Q: What does DFT (r2SCAN) give for VIrP (Pnma, #62)?
A: The cell volume V (Z = 4) is 162.1 Å³.